Computed values

Crystal & Space group & System & Theory & Remark & Result \\
\hline
Sr$_2$InGaN & P2$_1$/m & - & r2SCAN+rVV10 & - & states at the Fermi level 0.36 per eV per atom \\
Ba$_6$SrZr(BO$_3$)$_6$ & R$\bar{3}$ & for T = 600 K & DFT (r2SCAN) & - & frequency below which heat is carried (50%) 40 cm-1; frequency below which heat is carried (90%) 128 cm-1 \\
C$_{10}$H$_8$HgI$_2$N$_2$S$_2$ & C2/c & - & r2SCAN+rVV10 & - & theoretical least direct gap 3.24 eV; theoretical band gap with spin-orbit coupling 3.08 eV \\
ordered MgSe$_{0.5}$S$_{0.5}$ & R$\bar{3}$m & N at the S position (NS) & r2SCAN with HSE06 band edges & further charges may be stable & zero phonon line (electron capture at charge 0) 2.71 eV; relaxation energy (electron capture at charge 0) 0.76 eV; mean phonon energy (electron capture at charge 0) 32 meV; lower bound on the Huang Rhys factor (electron capture at charge 0) 23.3; classical barrier to nonradiative capture (electron capture at charge 0) 1.27 eV; emission peak if radiative (electron capture at charge 0) 1.96 eV \\